Calculated properties

Formula  Symmetry  Method  dh [pC/N]  Lowest principal piezoelectric d coefficient (E ∥ polar axis) [pC/N]  max. piezoelectric shear coefficient d_shear [pC/N]  Largest squared coupling factor of the thickness-shear mode [%]
ZnCd4S5  R3m  r²SCAN  0.5  -2.8  9.7  2.8